Calculated properties

Formula; Symmetry; System; Functional; Theoretical first bright exciton energy (based on the G0W0 gap) [eV]
delta-aluminium oxide hydroxide; Pmn21; gap: G0W0; the Bethe-Salpeter equation (on r2SCAN's bands, from G0W0's gap); 8.85